First-principles data

Ba3ZrSnO6 in R-3 was studied in r2SCAN, where its calculated E_g (direct) equals 1.88 eV.
Within HSE06, lithium niobate-type MgTiO3 is found to have a calculated E_g (direct) of 5.31 eV. When MgTiO3 (geikielite, R-3) is measured, the band gap is 3.7 eV.
Na3Mg2RuO6 in C2/m was studied in HSE06, where its calculated E_g (direct) equals 2.98 eV.
Within HSE06, Mg7Si8O22(O2) in C2/m is found to have a calculated E_g (direct) of 5.68 eV.
K2MnTe2 in Ibam was studied in HSE06, where its calculated E_g (direct) equals 3.42 eV.
Li6AsS5I in Cc was studied in HSE06, where its calculated E_g (direct) equals 2.46 eV, its calculated band gap in the presence of spin-orbit coupling equals 2.34 eV and its calculated direct gap E_g,dir with spin-orbit coupling included equals 2.34 eV.
Na3CuSnSe4 in P2_1/c was studied in r2SCAN+rVV10, where its calculated E_g (direct) equals 1.08 eV and its calculated band gap in the presence of spin-orbit coupling equals 1.06 eV. In the lab, Na3CuSnSe4 (phase not stated) shows a band gap of 2.07 eV (single crystal).
Within HSE06, BeAlPTe in R3m is found to have a calculated E_g (direct) of 2.76 eV and a mass per unit volume of 3.78 g/cm³.